Task: estimate the DFT-HSE06 result for Br3Mo in R-3c.
Answer: mean altermagnetic splitting in HSE06 0.052 eV

Task: estimate the a test of r²SCAN's magnetic order (no splitting calculated) result for Ba4FMn2O11SbTa in Cmc21 (remark: not an altermagnet).
Answer: mean altermagnetic splitting in HSE06 0.000 eV

Task: estimate the a test of r²SCAN's magnetic order (no splitting calculated) result for Gd3InO6 in R-3 (remark: not an altermagnet).
Answer: mean altermagnetic splitting in HSE06 0.000 eV

Q: What does DFT-HSE06 give for Ba2FeMnO12Sr2Ta2 in P-4m2?
A: The mean altermagnetic splitting in HSE06 is 0.244 eV.

Q: What does a test of r²SCAN+U's magnetic order (no splitting calculated) give for Mg4Mo2O9 in C2/c (remark: not an altermagnet)?
A: The mean altermagnetic splitting in HSE06 is 0.000 eV.

Task: estimate the DFT-HSE06 result for O5Ru2 in C2/c.
Answer: mean altermagnetic splitting in HSE06 0.090 eV